DFT results

Q: What does r²SCAN give for Ba4SrPa3O12 (Im-3m)?
A: The 2p orbital population per O atom (occupied states) is 4.9 and the mean energy of the filled oxygen 2p states measured from the Fermi level is -5.56 eV.

Q: What does r²SCAN give for Nb14CoAl6C7 (P63/m) (no spin)?
A: The mass density is 6.58 g/cm^3, the cohesion energy is 6.57 eV atom⁻¹ and the density of states at the Fermi level is 0.484 per eV per atom.